Computed values

r²SCAN+rVV10 gives tetragonal silicon disulfide in I41/acd a volume of the unit cell (96 atoms) of 2173 Å³ and a volume per atom of 22.64 Å³.

MACE-MPA-0 (machine-learned potential) gives cubic O6Pb2SnTi in Fm-3m a cell volume V (Z = 4) of 530.6 Å³.

r²SCAN predicts that monoclinic copper germanium selenide in Cc has a volume of the conventional unit cell of 517.1 Å³, a number of atoms in the cell of 24 and a volume per atom of 21.55 Å³.

r²SCAN gives BaNd2ZnO5 in I4/mcm a conventional cell volume (Z = 4) of 529.9 Å³ and a volume per atom of 14.72 Å³.